Simulation summary

When Hf₆Co₄Cu₅Au (space group Amm2) is calculated with PET-OMat-S (machine-learned potential), the volume of the conventional unit cell (32 atoms) is 503.5 Å³.
We ran DFT-r2SCAN on C14 Laves phase ThTc₂ and found that its volume of the conventional unit cell is 231.7 Å³ and its number of atoms in the cell is 12.
We ran DFT-r2SCAN on NbP₅O₁₅ (space group P1) and found that its conventional cell volume (Z = 1) is 289.2 Å³.
When V₂AgCu (space group P4mm) is calculated with rev-vdW-DF2, the volume of the unit cell (Z = 1) is 56.78 Å³.
When La2HgPdO6 (space group P21/c) is calculated with DFT-r2SCAN, the conventional cell volume is 278.2 Å³ and the number of atoms in the cell is 20.
When ordered In₀.₅Al₀.₅N (space group P3m1) is calculated with PET-OMat-S (machine-learned potential), the conventional cell volume is 53.00 Å³ and the number of atoms in the cell is 4.
We ran r2SCANh on beta-HfMo2O8 (space group C2/c) and found that its unit cell volume (44 atoms) is 565.0 Å³.
We ran r2SCAN+D4 on La3Te2I5 (space group P21/m) and found that its unit cell volume (Z = 2) is 807.8 Å³.